Calculated properties

Formula & Space group & Method & Result \\
\hline
Ca₂PdAlO₆ & P2₁/c, no. 14 & r2SCAN & elastic stiffness C11 276 GPa; elastic stiffness C12 127 GPa; elastic stiffness C13 131 GPa; elastic stiffness C22 275 GPa; elastic stiffness C23 126 GPa; elastic stiffness C33 291 GPa \\
RbNa₂PtF₈ & P2/m, no. 10 & r2SCAN & NN F–F separation 1.95 Å; Pt–F nearest-neighbor distance 1.95 Å; Na–F nearest-neighbor distance 2.26 Å; Rb–F nearest-neighbor distance 2.78 Å \\